ordered In0.2Ga0.2Al0.6Sb (No. 44); DFT (r2SCAN); lowest optical phonon at the zone centre (negative if imaginary) 42.34 cm⁻¹; mean linear thermal expansion coefficient at 300 K 4.483 10⁻⁶/K; mean Grüneisen parameter at 300 K 0.560; heat capacity at constant pressure at 300 K 46.54 J/(mol K); entropy at 298.15 K 72.68 J/(mol K)